DFT results

| crystal | symmetry | case | method | result |
|---|---|---|---|---|
| ReSnS4 | P2/m | using the SnReSe4 cell parameters | optB88-vdW | density of states N(E) averaged over approximately E_F ± 0.2 eV 0.599 states/eV per atom; spin polarization ratio near the Fermi energy 38.23 %; largest atomic spin magnetic moment 0.771 μB |
| La3FeAl3Si2 | P-62m | (10-10) surface, 18.3 Å film | vdW-DF3-opt1 | density of states N(E) averaged over approximately E_F ± 0.2 eV 0.509 states/eV per atom |